First-principles data

Sc4RuIr intermetallic (#123) by r2SCAN meta-GGA => net magnetization 0.02 Bohr magnetons per atom
RaGa2GeSe6 (#1) by r²SCAN+rVV10 => average volume per atom 27.0 A^3/atom
MoRu3 (P63/mmc) by r2SCAN meta-GGA => ΔHf -0.05 eV per atom
La3YIn intermetallic (#63) by r2SCAN meta-GGA => volume-specific absorption cross-section σ_abs/V of a small sphere in H₂O (400–700 nm) 17 μm²/μm³, volume-specific absorption cross-section σ_abs/V of a small sphere in H₂O (700–1350 nm) 4.2 μm²/μm³
C4H32N2O20P4Zn (P-1) by r²SCAN+rVV10 => minimum H–O interatomic distance 0.98 Å, minimum N–H interatomic distance 1.04 Å, minimum H–C interatomic distance 1.09 Å, minimum N–C interatomic distance 1.50 Å, minimum P–O interatomic distance 1.50 Å, minimum Zn–O interatomic distance 2.04 Å
SrGaAs (strontium gallium arsenide) (#156), cell parameters taken from SrGaSb by r2SCAN meta-GGA => calculated bandgap energy 0.71 eV
Nd3CoGaSe7 (neodymium cobalt gallium selenide) (#173) by r2SCAN meta-GGA => ΔHf -1.57 eV per atom
amorphous Sb39Ge19Te24Se18 by r²SCAN with HSE06's shift (remark: a learned potential made the glass) => n (λ = 1550 nm) 4.883
FrRb2TaO4 (francium rubidium tantalum oxide) (#121), +2% (001) biaxial strain, out-of-plane dimension fixed by HSE06 hybrid DFT => calculated smallest direct gap 4.682 eV
Ag2CdSiTeSe3 (#8) by r²SCAN+rVV10 and r²SCAN => frequency of the most intense IR-active phonon 372 cm⁻¹, highest infrared intensity among the vibrational modes 387 km/mol, total IR intensity 1531 km/mol, highest longitudinal-optic (LO) polar mode frequency 420 cm⁻¹
UV2 intermetallic (#227), +4.5% [001] uniaxial strain by r2SCAN meta-GGA => average volume per atom 16.3 A^3/atom
SrMgAlSn2 intermetallic (#119) by r2SCAN meta-GGA => ΔHf -0.37 eV per atom
Ca2Sn (Pnma) by HSE06 with spin–orbit coupling => intrinsic thermopower at room temperature with a scattering rate proportional to the density of states -27 μV/K, intrinsic thermopower at 600 K with a scattering rate proportional to the density of states 101 μV/K, intrinsic thermopower at 900 K with a scattering rate proportional to the density of states 100 μV/K
NiPt(BO3)2 (#148) by r²SCAN+U => hull distance 0.0 meV/atom, volumetric mass density 6.79 g/cm3, ΔEf with SOC -1.831 eV per atom
Pt(111) (Fm-3m) on top of Ca3PN(100) (Pm-3m), coincidence cell 3 by r²SCAN+rVV10 with HSE06 band edges (remark: this method failed a lab check: a barrier's change between two metals on one substrate) => n-type Schottky barrier height 1.61 eV, p-type Schottky barrier height 0.00365 eV
CuAlS2(110) (I-42d)/Si(110) (Fd-3m) heterostructure, coincidence cell 2 by r²SCAN+rVV10 with HSE06 band edges (remark: not checked against measurements) => valence-band edge of the film above that of the substrate -1.24 eV, conduction-band edge of the film above that of the substrate 0.78 eV
La2PdPt3Ga4 (P-4m2) by r2SCAN meta-GGA => absolute value of the nuclear quadrupole coupling constant of palladium 150 MHz, position of the highest-frequency peak in the palladium NQR spectrum 45.0 MHz
Cs3RbK2Bi2 intermetallic (#156) by r²SCAN with spin–orbit coupling => electronic band gap at the r2SCAN+SOC level 0.08 eV
YCu4P2 (yttrium copper phosphide) (#136) by r2SCAN meta-GGA => DOS(EF) 0.23 per eV per atom
BaMg5Si3 (barium magnesium silicide) (#63), holes by r²SCAN with spin–orbit coupling (remark: The undoped crystal's own electrons and holes change the coefficient by 10 μV/K or more up to 10¹⁹ per cm³ at 300 K, up to 10²⁰ at 600 K and up to 10²⁰ at 900 K, and the second set's often at heavier doping and lower temperature too. Those values, of which some even have their sign reversed, hang on the overlap, and on giving electrons and holes the same relaxation time. r2SCAN can close a real gap. HSE06 gives these bands a gap of 0.07 eV) => maximum power factor per unit relaxation time (PF/τ) for Seebeck magnitudes ≥ 100 μV/K at room temperature 8.8 ×10¹⁰ W/(m K² s), maximum power factor per unit relaxation time (PF/τ) for Seebeck magnitudes ≥ 100 μV/K at 600 K 23 ×10¹⁰ W/(m K² s), maximum power factor per unit relaxation time (PF/τ) for Seebeck magnitudes ≥ 100 μV/K at 900 K 39 ×10¹⁰ W/(m K² s)
LiHBrCl (#8) by r²SCAN+rVV10 => absolute value of the nuclear quadrupole coupling constant of hydrogen 0.131 MHz, position of the highest-frequency peak in the hydrogen NQR spectrum 0.098 MHz, bromine electric field gradient (Vzz) 4.48 ×10²¹ V/m², quadrupole asymmetry parameter for bromine 0.67, absolute value of the nuclear quadrupole coupling constant of bromine 33.5 MHz, position of the highest-frequency peak in the bromine NQR spectrum 17.9 MHz
Ca3La3Ni4 (Amm2) by r2SCAN meta-GGA => interband contribution to ε2 at 3 eV 11, interband contribution to ε2 at 5 eV 3.4
Rb3CaSn2Cl9 (rubidium calcium tin chloride) (#164) by r²SCAN+rVV10 => hole effective mass in the ab plane 0.60 m₀, c-axis hole mass mh,c 0.55 m₀
Fr2C2O4·H2O (#15) by r2SCAN meta-GGA => average volume per atom 17.4 A^3/atom